Simulation summary

| Crystal | Symmetry | expt. | Method | Remark | Result |
|---|---|---|---|---|---|
| PdAu3Cu2Sn8 | Pm | - | DFT-HSE06 | - | DOS within ~0.4 eV of E_F 0.321 states/eV per atom; ΔE_mix vs. R-3m Pd2CuSn4 and R-3m Au2CuSn4 -2.413 meV per atom |
| TaRuRhPt | Pmmm | - | DFT-r2SCAN | - | abs(C_Q) for Ru 42.7 MHz; highest Ru NQR frequency 12.8 MHz; V_zz at the Rh nucleus 2.71 ×10²¹ V/m² |
| Mg2C3 | Pnnm | - | DFT-r2SCAN | - | axial thermal expansivity (1/a)(da/dT) at 300 K 3.3 ppm/K; thermal expansion coefficient along the b axis at 300 K 10.7 ppm/K; coefficient of thermal expansion (CTE) in the c direction at 300 K 9.8 ppm/K |
| Na2BaPtH8 | P-3m1 | - | r2SCAN shifted to the HSE06 gap | - | calculated onset–gap separation (E_onset − E_gap) 1.10 eV; direct optical absorption onset E_onset at 10 μm⁻¹ 4.46 eV; linear absorption coefficient (direct transitions, 589 nm) 0.00 per μm; ideal solar cell efficiency η (thickness L = 0.5 μm, direct absorption) 1.5 % |
| Ta3S4 | P63/m | - | DFT-r2SCAN | - | N(E_F) with SOC 0.44 per eV per atom; cohesion energy calculated with SO coupling 6.03 eV per atom |
| β-Pt2Si | - | - | r2SCAN+SOC | The undoped crystal's own electrons and holes change the coefficient by 10 μV/K or more up to 10²¹ per cm³ at 300 K, up to 10²¹ at 600 K and up to 10²¹ at 900 K, and the second set's often at heavier doping and lower temperature too. Those values hang on the overlap, and on giving electrons and holes the same relaxation time. HSE06 gives these bands no gap | intrinsic σ/τ along the a axis at 300 K 240 ×10¹⁸ per Ω m s; intrinsic σ/τ along the a axis at 600 K 240 ×10¹⁸ per Ω m s; intrinsic σ/τ along the a axis at 900 K 240 ×10¹⁸ per Ω m s; undoped conductivity σ along lattice vector c divided by scattering time τ at 300 K 360 ×10¹⁸ per Ω m s; undoped conductivity σ along lattice vector c divided by scattering time τ at 600 K 350 ×10¹⁸ per Ω m s; undoped conductivity σ along lattice vector c divided by scattering time τ at 900 K 340 ×10¹⁸ per Ω m s |
| DyNi12B6 | R-3m | - | DFT-r2SCAN | - | V/N 9.8 Å³ per atom |
| selenospinel CuRh2Se4 | - | - | r2SCAN+rVV10, from the Fermi surface | - | mean plasma frequency 1.93 eV |
| VSe2 | P-6m2 | - | r2SCAN+rVV10 | - | density of states effective mass for electrons 2.8 mₑ; CB effective density of states at 300 K 1.2e+20 cm⁻³; energy of the next same-spin conduction band above the lowest conduction band 0.00 eV; absolute energy difference between the majority- and minority-spin conduction band edges 0.02 eV; hole eff. mass 2.2 mₑ; m*_DOS,h 1.4 mₑ |
| Ti2CS | R3m | Ti2CS (211 MAX phase, P63/mmc): resistivity = 52 μΩ cm (300 K) | DFT-PBEsol | doubtful | intrinsic resistivity at 300 K 22.1 μΩ·cm |
| ordered Hg0.5Cd0.5Te0.5Se0.5 | R3m | - | r2SCAN+rVV10 | - | mass per unit volume 6.83 g/cm³; formation energy with respect to competing phases 41 meV per atom; cohesive energy per atom 2.22 eV per atom |
| NaCl-type LaTe | - | - | r2SCAN+D4 | - | elastic modulus C33 151 GPa; elastic modulus C44 9.5 GPa; elastic modulus C66 9.5 GPa |